Computed values

SiSSe (P1)
functional: DFT (PBEsol)
volume of the unit cell: 283.3 Å³
number of formula units Z: 4
volume per atom: 23.61 Å³

CdZn4STe4 (Imm2)
functional: HSE12
volume of the unit cell: 560.9 Å³
number of formula units Z: 2

KLi6AsO6 (R-3m)
functional: AM05
volume of the unit cell (hexagonal axes): 400.3 Å³
number of formula units Z: 3

NiAs-type MoN (P63/mmc)
functional: DFT (PBEsol)
volume of the unit cell (4 atoms): 39.03 Å³